Computed values

1. YLu5WO12 (P1): PET-OMAD-S (machine-learned potential) highest zone-centre vibration of the computed cell 770.1 cm⁻¹, energy of mixing from Y6WO12 and Lu6WO12 in the R-3 structure 2.870 meV/atom
2. orthorhombic iron dicarbide (Immm): PET-OMat-S (machine-learned potential) highest zone-centre vibration of the computed cell 1372 cm⁻¹
3. monoclinic Ga$_{5}$AlNP$_{5}$ (Cm): r²SCAN highest zone-centre vibration of the computed cell 542.5 cm⁻¹